DFT results

ZnPdRhIn (space group F-43m) by HSE06 -> volume of the unit cell 245.6 Å³, number of formula units Z 4, volume per atom 15.35 Å³
CrSc7B16 (space group P6/mmm) by r²SCAN -> volume of the unit cell (Z = 1) 233.0 Å³
InAlGa2Cu4Pd4Zr4 (space group I-42m) by SOGGA11 -> volume of the unit cell (32 atoms) 536.4 Å³
AgTl2NaI4 (space group P2/m) by r²SCAN+rVV10 -> volume of the unit cell (8 atoms) 283.8 Å³
Sc2Zn2Al (space group P4/mbm) by PBEsol -> volume of the unit cell (10 atoms) 179.1 Å³, volume per atom 17.91 Å³
Pt8Sb (space group C2/m) by PET-OMat-S (machine-learned potential) -> volume of the unit cell (Z = 2) 290.4 Å³
Cr2GaNaO8 (space group C2/m) by PBEsol -> volume of the unit cell 319.3 Å³, number of atoms in the cell 24
TiMoCo6 (space group P-6m2) by PBEsol -> volume of the unit cell 88.57 Å³, number of formula units Z 1
MgCdO2 (space group I-42d) by PBEsol -> volume of the unit cell 222.0 Å³, number of formula units Z 4
GaFe (space group P4/mmm) by r²SCAN -> volume of the unit cell 25.76 Å³, number of atoms in the cell 2, volume per atom 12.88 Å³
HgHf2C (space group R-3m) by r²SCAN -> volume of the unit cell (hexagonal axes, Z = 3) 206.4 Å³, volume per atom 17.20 Å³
CuKAs (space group P63/mmc) by r²SCAN -> volume of the unit cell 147.9 Å³, number of atoms in the cell 6
Bi4Te5S (space group P-6m2) by HSE06+D3 -> volume of the unit cell 312.4 Å³, number of formula units Z 1, volume per atom 31.24 Å³
defect chalcopyrite In2HgTe4 by r²SCAN+rVV10 -> volume of the unit cell (14 atoms) 492.0 Å³
TlNi2S2 (space group I4/mmm) by PBE -> volume of the unit cell 186.9 Å³, number of atoms in the cell 10
AuGaTe2 (space group P-3m1) by r²SCAN -> volume of the unit cell (Z = 1) 99.59 Å³, volume per atom 24.90 Å³
GaSrF5 (space group C2/c) by HSE06 -> volume of the unit cell (Z = 4) 441.4 Å³
Re2Mg5H12 (space group R-3m) by r²SCAN -> volume of the unit cell (hexagonal axes, Z = 3) 552.3 Å³
ZnLa3N (space group Pnma) by r²SCAN -> volume of the unit cell (Z = 4) 517.0 Å³, volume per atom 25.85 Å³
Zn2TlCsSb2 (space group P-3m1) by PET-OMat-S (machine-learned potential) -> volume of the unit cell 204.8 Å³, number of formula units Z 1, volume per atom 34.14 Å³
VPd3Au2 (space group Cmmm) by PBEsol (remark: not the ground state) -> volume of the unit cell (12 atoms) 180.8 Å³
Sn3ZnO4 (space group I4mm) by PBE+U+D3(BJ)-ATM -> volume of the unit cell (Z = 2) 275.8 Å³
Ru2Ge (space group P63/mmc) by r²SCAN -> volume of the unit cell 84.18 Å³, number of formula units Z 2
shandite-type In2Ni3Se2 by r²SCAN+rVV10 -> volume of the unit cell (hexagonal axes) 353.4 Å³, number of atoms in the cell 21